Computed values

We ran r2SCAN on the strontium zinc molybdenum oxide Sr2ZnMoO6 [I4/m, no. 87] (partner: Pd(001), face: (0 0 1)) and found that its work of adhesion to Pd(001) by r2SCAN is 1.28 J/m² and its wetting ratio with Pd(001) by r2SCAN is 0.37.